{"compound": "La3Co2Sn3", "space_group": "C2/m, No. 12", "method": "r2SCAN meta-GGA", "B_0 [GPa]": 63}
{"compound": "Ba6Sn2N", "space_group": "P21/c, No. 14", "method": "r2SCAN meta-GGA", "per-atom electron population of the occupied Ba(5p) states": 6.0, "occupied Ba 5p band center relative to the valence band maximum [eV]": -14.12, "per-atom electron population of the occupied Sn(5s) states": 1.7, "occupied Sn 5s band center relative to the valence band maximum [eV]": -6.27, "per-atom electron population of the occupied Sn(5p) states": 4.3, "occupied Sn 5p band center relative to the valence band maximum [eV]": -0.90}